Simulation summary

[r2SCAN] Mg3RhIr2In3 in P-62m: maximum ρλ over the transport axes = 20.5 ×10⁻¹⁶ Ω m²
[r2SCAN] Pt5NiCo6 in Immm, orthorhombic: maximum ρλ over the transport axes = 11.2 ×10⁻¹⁶ Ω m², current spin polarisation P = 54 %
[r2SCAN] Fe2Y5B6 in R-3m, rhombohedral: maximum ρλ over the transport axes = 78.4 ×10⁻¹⁶ Ω m²
[r²SCAN+rVV10] InCe3K4S8 in R-3m, rhombohedral: maximum ρλ over the transport axes = 998 ×10⁻¹⁶ Ω m², current spin polarisation P = 1 %
[r2SCAN] Ca3Ni7Ga2 in R-3m: maximum ρλ over the transport axes = 23.4 ×10⁻¹⁶ Ω m²
[r2SCAN] Al12Pd6Ba in R-3m, rhombohedral: maximum ρλ over the transport axes = 52.2 ×10⁻¹⁶ Ω m²
[r2SCAN] CaNi6Zn6 in Immm: maximum ρλ over the transport axes = 20.6 ×10⁻¹⁶ Ω m²
[r²SCAN+rVV10] BiHgAs in P3m1, trigonal: maximum ρλ over the transport axes = 25.3 ×10⁻¹⁶ Ω m²
[r2SCAN] Ta4Ni4Ir5 in I4/m: maximum ρλ over the transport axes = 32.9 ×10⁻¹⁶ Ω m², current spin polarisation P = -8 %
[r2SCAN] AlAg4Mg3 in I4/mmm, tetragonal: maximum ρλ over the transport axes = 18.7 ×10⁻¹⁶ Ω m²
[r2SCAN] AuBa3 in P4/mmm, tetragonal: maximum ρλ over the transport axes = 38.8 ×10⁻¹⁶ Ω m², current spin polarisation P = 24 %
[r2SCAN] AuAg2Sr in R3m, rhombohedral: maximum ρλ over the transport axes = 28.0 ×10⁻¹⁶ Ω m²
[r²SCAN+rVV10] YMo6Te8 in R-3: maximum ρλ over the transport axes = 68.0 ×10⁻¹⁶ Ω m²
[r2SCAN] Rh5CoTa4 in P-1, triclinic: maximum ρλ over the transport axes = 24.0 ×10⁻¹⁶ Ω m²
[r2SCAN] SrMgZn2In2 in P-3m1: maximum ρλ over the transport axes = 20.9 ×10⁻¹⁶ Ω m²
[r2SCAN] Au10Mg in C2/m, monoclinic: maximum ρλ over the transport axes = 12.4 ×10⁻¹⁶ Ω m²